First-principles data

cubic F (No. 217) | rev-vdW-DF2 (remark: doubtful) | harmonic mean of the directional hole effective masses: 5.699 mₑ
fcc Ar (Fm-3m), +0.8% biaxial strain in the (111) plane | r2SCAN+D3(BJ) (remark: doubtful) | harmonic mean of the directional hole effective masses: 2.941 mₑ
cubic AlLaF6 (No. 225), uniaxially strained by +2% along [110], zero transverse strain | rSCAN (remark: doubtful) | harmonic mean of the directional hole effective masses: 5.700 mₑ
Sb2O3 (P21/m) | rev-vdW-DF2 (remark: doubtful) | harmonic mean of the directional hole effective masses: 1.333 mₑ